| Formula | Symmetry | Method | Result |
|---|---|---|---|
| RhTe$_6$Cl$_3$ | R$\bar{3}$c | r2SCAN shifted to the HSE06 gap+SOC | refractive index at 589 nm (across c) 3.89; refractive index at 589 nm (along c) 4.27 |
| TlUWO6 | Imma | r2SCAN+U shifted to the HSE06 gap | refractive index at 589 nm (along a) 2.22; refractive index at 589 nm (along b) 2.23; refractive index at 589 nm (along c) 2.25 |